DFT results

| Formula | Space group | System | Theory | Remark | Result |
|---|---|---|---|---|---|
| RbScO₂ | P6₃/mmc | T = 600 K | r²SCAN | - | κL 4.3 W/m-K; kL (no isotope scattering) 4.3 W/m-K; lattice thermal conductivity at a grain size of 100 nm 3.5 W/m-K; lattice thermal diffusivity (D_lat) 1.6 mm²/s; isochoric heat capacity Cv 2.70 MJ/(m³ K); heat-capacity-weighted relative anharmonic linewidth (% of phonon frequency) 5.6 |
| Ho2HfS5 | Pnma | - | r²SCAN | without LO-TO splitting | top zone-centre optical mode 370 cm-1 |